Crystal & Space group & System & Theory & Refractive index at 589 nm (for photon energies below the direct gap) & Birefringence Δn at 589 nm for a photon energy below the direct gap \\
\hline
ZnInGaSe4 & I-4 & gap: own, wavelength: 589, thickness: 500 & r2SCAN with independent particles and r2SCANh's gap, at 589 nm & 2.75 & 0.005 \\